crystal & symmetry & method & mean atomic volume [Å³ per atom] \\
\hline
InAsS₄ & P2/m & vdW-DF3-opt2 & 20.8 \\
Ca₄O₂(CO₄) & P-3 & DFT-r2SCAN & 13.2 \\